| Compound | Method | Remark | Result |
|---|---|---|---|
| SrMg$_{2}$Sb$_{2}$(0001) with an Y$_{2}$SiO$_{5}$(11$\bar{1}$) overlayer | r2SCAN+rVV10 | - | interface separation energy 1.18 J/m2; shortest nearest-neighbor distance across the interface 1.95 Å; interfacial dipole energy -1.16 eV |
| InP(110) with a ZrCoBi(110) overlayer | r2SCAN+rVV10 | - | interface separation energy 2.23 J/m2; shortest nearest-neighbor distance across the interface 2.20 Å; interfacial dipole energy -0.293 eV |
| CaMg$_{2}$N$_{2}$(0001) with a GaGeTe(0001) overlayer | r2SCAN+rVV10 | - | interface separation energy 0.351 J/m2; shortest nearest-neighbor distance across the interface 3.14 Å; interfacial dipole energy 0.622 eV |
| TlErS$_{2}$(0001) with a NiSb(0001) overlayer | r2SCAN+rVV10 | this method failed a lab check: work of separation | interface separation energy 0.907 J/m2 |
| LaCuOSe(102) with a Co$_{2}$B(101) overlayer | r2SCAN+rVV10 | this method failed a lab check: work of separation | interface separation energy 1.90 J/m2 |
| Al$_{6}$Ge$_{5}$(10$\bar{1}$1) with a hexagonal GaN(11$\bar{2}$0) overlayer | r2SCAN+rVV10 | - | interface separation energy 1.98 J/m2; shortest nearest-neighbor distance across the interface 1.85 Å; interfacial dipole energy 0.07 eV |
| NaMgAs(001) with a BaO(100) overlayer | r2SCAN+rVV10 | - | interface separation energy 0.508 J/m2; shortest nearest-neighbor distance across the interface 2.33 Å; interfacial dipole energy -0.878 eV |
| F-43m InAs(110) on Pnma MoO3(100), fit 2 | r2SCAN+rVV10 | - | interface separation energy 0.280 J/m2; shortest nearest-neighbor distance across the interface 1.80 Å; interfacial dipole energy -2.30 eV |